1. tetragonal BiU3O4 (P4/mmm, No. 123): r²SCAN+U reflectance at 450 nm 24 %, reflectance at 550 nm 24 %, reflectance at 633 nm 26 %, reflectance at 650 nm 27 %
2. delafossite AgScO2 (R-3m, No. 166), at 300 K: r2SCAN third- to second-order force ratio F3/F2 in percent at classical thermal displacements 18, percent of heat-carrying phonon scattering due to four-phonon processes 16, percentage of lattice thermal conductivity from wave-like tunnelling 1
3. rhombohedral AgLiSn2Br6 (R3, No. 146): PBEsol CBM effective mass 0.89 m0
4. tetragonal CoSn2 (cobalt distannide) (I4/mcm, No. 140): MACE-MPA-0 (machine-learned potential) heat of formation -0.07 eV atom⁻¹